r²SCAN+rVV10 gives a neutral B vacancy in orthorhombic ZrB2H8F2 [Fmm2] (B-rich) an energy of formation of 1.8 eV. HSE06 gives a (11-20)-oriented slab of GaCuMn (ca. 8 Å thick, outermost copper exchanged for silver) a DOS within ~0.2 eV of E_F of 0.303 states/eV per atom, a degree of spin polarisation around E_F of -29.01 % and a largest local spin magnetic moment μ_spin of 4.153 μ_B. MS0 predicts that a (10-10)-oriented surface of rhombohedral HfScP2 [R-3m] (4.2-Å-thick slab) has a DOS within ~0.2 eV of E_F of 0.464 states/eV per atom. HSE12s predicts that trigonal HfSSe [P3m1] ((0001) biaxial strain, ε = -1.5%) has a computed minimum direct band gap of 2.395 eV. r2SCAN gives tetragonal CdCs2F5 [P4/mmm] a ħω_p (intraband, unscreened) of 0.68 eV, a minimum unscreened plasma energy over polarizations of 0.46 eV, a lowest plasmon energy of 0.66 eV, an onset of interband transitions of 8.01 eV, a transparency bandwidth above the plasmon resonance of 7.35 eV and a total solar absorptance of an opaque surface of 85 %. MACE-MPA-0 (machine-learned potential) gives monoclinic Ti3W5 [Pm] a cell volume per atom of 16 Å³/atom. r²SCAN+rVV10 shifted to the HSE06 gap predicts that tetragonal LiCsS [P4/nmm] has a static refractive index n(0) of 1.99, an ε_∞ of 3.97, a real part of the complex refractive index at 589 nm of 2.06, a double refraction at long wavelengths of 0.005, a double refraction for 589 nm light of 0.009 and an Abbe number of 20. r2SCAN predicts that monoclinic Ga2Au8Ca [C2/m] has a ratio of absorption cross-section to particle volume for a small sphere suspended in water at wavelengths of 400 to 700 nm of 17 μm²/μm³ and a ratio of absorption cross-section to particle volume for a small sphere suspended in water at wavelengths of 700 to 1350 nm of 3.3 μm²/μm³.